First-principles data

formula; symmetry; theory; result
TaCu3; P4/mmm; LDA; "unit-cell volume 51.94 Å³; number of formula units Z 1"
Hf18Rh2Bi7; P-62m; r2SCAN; cell volume V (27 atoms) 599.4 Å³